DFT results

According to MACE-MPA-0 (machine-learned potential), Ge2C (space group P3m1, no. 156) has a unit cell volume (Z = 4) of 183.4 Å³.

According to PBEsol, Sc2Ge2Te7 (space group C2/m, no. 12) has a unit cell volume of 730.6 Å³, a number of formula units Z of 2 and a volume per atom of 33.21 Å³.

At the r2SCAN level, Mn2NiPtSb2 (space group I-42d, no. 122) shows a unit cell volume (24 atoms) of 444.5 Å³.

At the r²SCAN+U level, Ni2O3 (space group R-3c, no. 167) shows a unit cell volume (hexagonal axes) of 273.3 Å³ and a number of atoms in the cell of 30.

At the PBEsol level, Nb6Zr2VCr3 (space group Cmmm, no. 65) shows a unit cell volume of 388.7 Å³ and a number of formula units Z of 2.

At the r2SCAN level, La2CuGa (space group Amm2, no. 38) shows a unit cell volume (Z = 2) of 209.7 Å³ and a volume per atom of 26.21 Å³.

According to vdW-DF-cx, SrCa2Se2S (space group I4mm) has a unit cell volume of 313.7 Å³ and a number of atoms in the cell of 12.

At the r²SCAN+rVV10 level, K2CeScTe4 (space group P2/m) shows a unit cell volume of 279.5 Å³, a number of atoms in the cell of 8 and a volume per atom of 34.94 Å³.